First-principles data

We ran r²SCAN on NASICON-type AgSn2(PO4)3 and found that its elastic modulus c11 is 224 GPa, its elastic modulus c12 is 109 GPa, its elastic modulus c13 is 99.9 GPa, its elastic modulus c33 is 184 GPa, its elastic modulus c44 is 61.7 GPa and its elastic modulus c14 is -8.7 GPa. When FrTl3Cl8 [P-3m1] is calculated with r2SCAN+rVV10, the energy above the ground-state hull is 108 meV atom⁻¹, the density ρ is 3.59 g/cm^3 and the formation energy with SOC is -1.129 eV per atom. We ran r²SCAN on calcite-type GaBO3 [R-3c] and found that its average Bader charge of Ga is 2.07 e, its average Bader charge of B is 2.43 e and its average Bader charge of O is -1.50 e. We ran HSE on Pb2CdZnO2S2 [P3m1] and found that its theoretical energy gap is 2.9 eV. We ran r²SCAN on MgTa2(P2O7)3 [P2_1/c] and found that its average Bader charge of Mg is 1.80 e, its average Bader charge of Ta is 3.19 e, its average Bader charge of P is 3.91 e and its average Bader charge of O is -1.51 e. We ran EAM (force field) on TiCuPt3Al [Amm2] (remark: doubtful: it relaxed to a cell whose proportions differ from the given one's by over 8%; without LO-TO splitting) and found that its highest phonon wavenumber at q = 0 (without LO–TO splitting) is 266 1/cm. We ran HSE on Ni3Pb [P6_3/mmc] and found that its lowest q = 0 optical phonon frequency ν_opt (minus sign if imaginary) is 79.39 1/cm. When Ta5Fe4Ru [P4/mmm] is calculated with r²SCAN, the plasma energy ħω_p is 4.23 eV, the √⟨v_F²⟩ is 4.18 ×10⁵ m/s, the ρ0 × λ is 12.2 ×10⁻¹⁶ Ω m², the lowest Drude plasma frequency is 3.27 eV, the largest intraband plasma frequency is 4.64 eV and the figure of merit ρλ along the optimal transport axis is 10.2 ×10⁻¹⁶ Ω m². When PbGe2SSe2 [Imm2] (external pressure of 6 GPa) is calculated with GGA-PBEsol, the theoretical energy gap is 0.0 eV. When a (010) slab of K2Mn(SO4)2·2H2O [P-1] (H-terminated, with O beneath) is calculated with r2SCAN+U, the sphere-integrated magnetic moment of the topmost manganese atoms is 4.28 μB. We ran TM on phosphorus incorporated on the lead sublattice (3-fold site) in tetragonal lead(II,IV) oxide (1 of 12 replaced) (remark: doubtful: it includes the strain energy of another functional's geometry) and found that its energy of substitution is -0.7 eV. We ran r²SCAN on La3Si4 [Immm] (remark: the magnetic order is undecided) and found that its magnetization M is 0.1 μ_B/atom. When tantalum incorporated on the chromium sublattice in CrAuSe4 [P2/m] (1 of 4 replaced) is calculated with r²SCAN, the energy of substitution is 0.5 eV. We ran r²SCAN on MgNi3Sn2 [P6/mmm] and found that its density of states at the Fermi level with spin-orbit coupling is 0.65 per eV per atom. When RuRh8 [I4/mmm] is calculated with r²SCAN, the reflectance at 450 nm is 78 %, the reflectance at 550 nm is 82 %, the reflectance at 633 nm is 83 % and the reflectance at 650 nm is 83 %. We ran r²SCAN on Rb2KTl3F6 [C2/m] and found that its principal EFG component Vzz at the Rb site is -1.44 ×10²¹ V/m², its ηQ(Rb) is 0.82, its magnitude of the Rb quadrupole coupling constant is 4.66 MHz, its max. NQR freq. (Rb) is 2.57 MHz, its principal EFG component Vzz at the K site is -1.56 ×10²¹ V/m² and its ηQ(K) is 0.34. When InB3P2As2 [Amm2] is calculated with DFT-LDA, the lowest q = 0 optical phonon frequency ν_opt (minus sign if imaginary) is 47.89 1/cm. When Ag5In [Cmmm] is calculated with r²SCAN, the absorptive part of the interband relative permittivity at 3 eV is 4.4 and the absorptive part of the interband relative permittivity at 5 eV is 3.3. When TiWN2 [P4/mmm] is calculated with r²SCAN, the density ρ is 11.01 g/cm^3, the energy of cohesion is 6.45 eV per atom and the D(EF) is 0.50 per eV per atom. When La2Ni3Cu [Fmmm] is calculated with r²SCAN, the ΔHf is -0.2 eV per atom. We ran r²SCAN on MgAgCl3 [R-3] (+4.5% biaxial strain parallel to (0001)) and found that its volume per atom is 23 Å3/atom. When K2PdAs2 [Cmcm] (at 300 K) is calculated with r2SCAN+rVV10, the intragrain lattice thermal conductivity along a for a grain size of 100 nm is 0.61 W m⁻¹ K⁻¹, the κL ∥ b (within one 100 nm grain) is 0.56 W m⁻¹ K⁻¹ and the grain-interior phonon thermal conductivity parallel to c at 100 nm grain size is 0.96 W m⁻¹ K⁻¹. We ran GGA-PBEsol on Ge substituting for S in CuCNS [P63mc] (1 in 8) (remark: doubtful) and found that its total spin magnetic moment of the cell is 0.249 μB and its highest spin magnetic moment among all atomic sites is 0.025 μB. When a (010) slab of orthorhombic samarium cobalt oxide (terminated by half a layer of Co, with O beneath) is calculated with r2SCAN+U (remark: 4f levels left out), the ESS − EV (filled surface states) is 0.38 eV and the half the trace of the surface stress tensor (tensile positive) is -1.3 N/m. When AuAgNi2In [R3m] is calculated with r²SCAN, the ΔHf is 0.2 eV per atom. We ran r²SCAN on MgNbPtCu [F-43m] and found that its theoretical Eg^SOC is 0.00 eV. We ran HSE on In on Hf's site next to interstitial Li in monoclinic HfO2 [P21/c] (remark: the host may rearrange around In_Hf(+1)) and found that its binding energy for Fermi level at the host's own trapped hole's level (positive means attraction) is 0.01 eV. We ran HSE on RbAg2TiF8 [P-1] and found that its max abs(m) in Ag atomic spheres is 0.30 μB and its max abs(m) in F atomic spheres is 0.16 μB. We ran r2SCAN+rVV10 on K2UTe3 [C2/m] and found that its occupied Te 5s band center relative to the valence band maximum is -10.26 eV, its 5p-projected electron count per Te site in the occupied bands is 4.7 and its occupied Te 5p band center relative to the valence band maximum is -1.82 eV. We ran r2SCAN+rVV10 on RbPaOSe2 [P2_1/m] and found that its 4p-projected electron count per Rb site in the occupied bands is 6.0, its occupied Rb 4p band center relative to the valence band maximum is -9.46 eV, its 6d-projected electron count per Pa site in the occupied bands is 2.4, its occupied Pa 6d band center relative to the valence band maximum is -2.97 eV, its 5f-projected electron count per Pa site in the occupied bands is 1.6 and its occupied Pa 5f band center relative to the valence band maximum is -1.44 eV. When SrCd2Ag3 [P6/mmm] is calculated with HSE (remark: doubtful: it includes the strain energy of another functional's geometry), the ΔHf is -0.2 eV per atom. We ran CHGNet 0.3.0 (machine-learned potential) on ordered In0.2Ga0.8Sb [R3m] (biaxially strained by +2.4% in the (0001) plane, cell otherwise fixed) and found that its lowest q = 0 optical phonon frequency ν_opt (minus sign if imaginary) is 11.78 1/cm.